r²SCAN predicts that Cd₃SnS₂Se₂ (space group Pmm2, no. 25) (on the lattice of Pb3SnS2Se2) has an average distance from each atom to its closest neighbor of 2.683 angstrom and an average of the 6 shortest interatomic distances from the Cd site of 3.050 angstrom.
PET-OMAD-S (machine-learned potential) gives SrIrGe₂ (space group R3̄m, no. 166) (+2.25% biaxial strain in the (0001) plane) a lowest optical phonon frequency at Γ (imaginary shown as negative) of 68.91 cm-1.
Experiment gives TlCl (Pm-3m) a density of 7 g/cm³ (cubic, 293 K) and a cohesive energy of 117.5 kcal/mol (298 K). r2SCAN+rVV10 predicts that TlCl (space group Pm-3m) has a density of 7.30 g/cm^3, an energy relative to the most stable decomposition products of -215 meV per atom and a cohesive energy of 3.05 eV per atom.
r²SCAN gives YNi2As2 (space group P4/nmm) a ΔHf of -0.85 eV per atom.